We ran HSE06 on hexagonal Al₂Te₃O₉ in P6₃/m, #176 and found that its computed bandgap energy is 4.9 eV.
We ran r2SCAN on Ag3TeS in P-1 and found that its DOS at E_F is 0.25 per eV per atom.
When V2MnFe in P4/mmm is calculated with r2SCAN, the V–Fe nearest-neighbor distance is 2.57 Å and the V–Mn nearest-neighbor distance is 2.60 Å.
We ran PBEsol on monoclinic In₆P₄SbAs in Cm, #8 (biaxial ε_∥ = +1.5%, (010) plane) and found that its frequency of the lowest Γ-point optical mode (negative values denote imaginary frequencies) is 33.74 cm-1.
When Ba3AgAl in P21/m is calculated with r2SCAN, the C46 is -0.5 GPa.
When a Nb (100)/Lu₂Ti₂O₇ (100) stack is calculated with r2SCAN+rVV10, the minimum atom–atom distance between film and substrate is 2.01 Å and the interface dipole barrier is 0.68 eV.
We ran r2SCAN on monoclinic OsKOF₄ in C2/m, #12 and found that its computed bandgap energy is 1.2 eV.
We ran r2SCAN+D3(BJ) on triclinic ordered NbOI₀.₅Br₁.₅ in P1, #1 and found that its frequency of the lowest Γ-point optical mode (negative values denote imaginary frequencies) is 63.30 cm-1.
We ran r2SCAN on orthorhombic Ti₅CN₄ in Immm, #71 and found that its Δ_SC is 1.2 meV, its relative variation of the superconducting energy gap Δ is 42 %, its London length λ_L is 38 nm, its coherence length is 70 nm, its electronic heat capacity coefficient renormalised by electron-phonon coupling is 15 mJ/(K² mol of formula units) and its DOS at E_F summed over both spin channels is 0.38 per eV per atom.
When phosphorus at the sulfur position in monoclinic La₃ONS₂ in C2/m, #12 (Wyckoff 4i, at 0.37 0 0.52 in direct coordinates) is calculated with r2SCAN with HSE06 band edges (remark: further charges may be stable), the photoluminescence linewidth at 300 K for recombination of a conduction-band electron with the defect in charge state 0 is 0.40 eV.
When orthorhombic InZnPd in Cmcm, #63 is calculated with r2SCAN, the N_4d(E_F) of Pd in states/(eV·Pd atom) is 0.14, the N_3d(E_F) of Zn in states/(eV·Zn atom) is 0.007, the N_5s(E_F) of In in states/(eV·In atom) is 0.090 and the N_5p(E_F) of In in states/(eV·In atom) is 0.36.
We ran r2SCAN on orthorhombic ZnRu₂P in Cmcm, #63 and found that its absorptive part of the interband relative permittivity at 3 eV is 16 and its absorptive part of the interband relative permittivity at 5 eV is 8.2.
When MnCu4Al in Cmmm is calculated with r2SCAN, the atomic volume is 12 Å³ per atom.
We ran r2SCAN+rVV10 on monoclinic Ba₄NS in C2/m, #12 and found that its magnetization M is 0.1 Bohr magnetons per atom.
When a rhombohedral BiBa₂SbO₆(101̄1) slab in R3̄, #148 (terminated by a half layer of Bi over O) is calculated with r2SCAN, the E_surf is 0.8 J/m^2.
When orthorhombic Al₅GaIr₆ in Cmmm, #65 is calculated with r2SCAN, the 5d orbital population per Ir atom (occupied states) is 8.2, the band center ε_5d − E_F of occupied Ir states is -4.21 eV, the 4s orbital population per Ga atom (occupied states) is 0.9, the band center ε_4s − E_F of occupied Ga states is -9.38 eV, the 4p orbital population per Ga atom (occupied states) is 2.2 and the band center ε_4p − E_F of occupied Ga states is -5.90 eV.
When amorphous Ti39Ta37Zr24 oxide is calculated with r2SCAN+rVV10 (remark: a learned potential made the glass), the Cahill-Pohl minimum thermal conductivity at 300 K is 0.93 W/(m·K), the glass-limit thermal conductivity from Cahill's formula for T ≫ Θ_D is 1.0 W/(m·K), the compressional wave velocity is 4.91 km/s and the shear wave velocity is 2.61 km/s.
When trigonal Sm₂O₂CN₂ in P3̄m1, #164 is calculated with r2SCAN, the principal component of the electric field gradient at the nitrogen site is 1.42 ×10²¹ V/m², the η_Q(N) is 0.00, the magnitude of C_Q(N) is 0.703 MHz and the highest NQR transition frequency for N is 0.527 MHz.
We ran r2SCAN+rVV10 shifted to the HSE06 gap on Hg(SeH)Br in Cm and found that its refractive index in the long-wavelength limit is 2.32, its electronic dielectric constant is 5.39, its index of refraction at 589 nm is 2.64, its optical birefringence (λ → ∞) is 0.368, its 589 nm birefringence is 0.859 and its direct absorption edge (α = 1 μm⁻¹) is 2.17 eV.
When orthorhombic Nb₂Ge in Pmmn, #59 is calculated with r2SCAN, the D_calc is 8.34 g/cc, the decomposition energy (negative if stable) is 78 meV per atom, the cohesion energy is 6.01 eV/atom and the DOS at the Fermi level is 0.52 per eV per atom.
When Cl on F's site in MgF2 in Pbcn is calculated with r2SCAN with HSE06 band edges, the photoluminescence linewidth at 300 K for recombination of a conduction-band electron with the defect in charge state +1 is 0.86 eV.
We ran r2SCAN on the fluorine-hydrogen pair (Fᵢ–Hᵢ) in fluorite CaF₂ and found that its metastable (0/-) defect level above the top of the valence band is 6.53 eV and its metastable (-/2-) defect level above the top of the valence band is 5.03 eV.
We ran r2SCAN+U on cubic NpZnBa₂O₆ in Fm3̄m, #225 and found that its principal component of the electric field gradient at the barium site is 0.00 ×10²¹ V/m², its principal component of the electric field gradient at the zinc site is 0.029 ×10²¹ V/m², its η_Q(Zn) is 0.00, its magnitude of C_Q(Zn) is 0.086 MHz, its highest NQR transition frequency for Zn is 0.026 MHz and its principal component of the electric field gradient at the oxygen site is 3.88 ×10²¹ V/m².
We ran r2SCAN on Ti7GaN2 in Fm-3m and found that its N_3d(E_F) of Ti in states/(eV·Ti atom) is 0.95, its N_4s(E_F) of Ga in states/(eV·Ga atom) is 0.004, its N_4p(E_F) of Ga in states/(eV·Ga atom) is 0.11 and its N_2p(E_F) of N in states/(eV·N atom) is 0.057.
We ran HSE06 on trigonal LiKTeI₆ in P312, #149 and found that its computed bandgap energy is 2.5 eV.
We ran r2SCAN+rVV10 on monoclinic AgCuCs₄As₂ in C2/m, #12 (temperature: 300 K) and found that its phonon thermal conductivity is 0.70 W/(m·K), its isotopically pure lattice thermal conductivity is 0.70 W/(m·K), its lattice thermal conductivity κ_L for 100 nm grains is 0.62 W/(m·K), its lattice thermal diffusivity is 0.60 mm²/s, its isochoric heat capacity Cv is 1.17 MJ/(m³ K) and its specific-heat-weighted anharmonic phonon linewidth in percent of frequency is 5.0.
When tetragonal Ga₂YSb in P4/mmm, #123 is calculated with r2SCAN, the Ga–Sb nearest-neighbor distance is 3.12 Å and the Y–Ga nearest-neighbor distance is 3.12 Å.
When tetragonal MoNbSnO₆ in P4₂nm, #102 is calculated with r2SCAN+U, the average self-force constant of Sn is 400 N/m, the average self-force constant of Nb is 401 N/m, the average self-force constant of Mo is 356 N/m and the average self-force constant of O is 218 N/m.
We ran HSE06 on trigonal Sc₇Ag₃O₁₂ in P3̄1m, #162 and found that its computed band-gap energy (incl. SOC) is 3.92 eV.
We ran r2SCAN on Ti3Pd in Pm-3n and found that its DOS at E_F is 0.86 per eV per atom.
We ran HSEsol on tetragonal Al₇Ga₈ScAg₁₆Se₃₂ in I4̄, #82 and found that its formation energy is -0.7 eV/atom.
When tetragonal PdMg₃La₄ in P4/mmm, #123 is calculated with r2SCAN, the 5d orbital population per La atom (occupied states) is 2.6, the band center ε_5d − E_F of occupied La states is -1.29 eV, the 4f orbital population per La atom (occupied states) is 0.1, the band center ε_4f − E_F of occupied La states is -1.00 eV, the 4d orbital population per Pd atom (occupied states) is 9.2 and the band center ε_4d − E_F of occupied Pd states is -3.11 eV.